DFT results

Q: What does r²SCAN give for La5NiZn4 (space group P4/mmm)?
A: The energy above hull is 24 meV/atom, the cohesive energy is 3.31 eV/atom, the states at Fermi level is 0.86 per eV per atom, the unenhanced Sommerfeld coefficient is 20.3 mJ/(mol K²) and the density is 6.60 g/cm³.

Task: estimate the r²SCAN result for ScTi2Ru3 (space group P4/mmm, No. 123).
Answer: energy above hull 0.0 meV/atom, cohesive energy 6.15 eV/atom, states at Fermi level 0.31 per eV per atom, unenhanced Sommerfeld coefficient 4.38 mJ/(mol K²) and density 8.18 g/cm³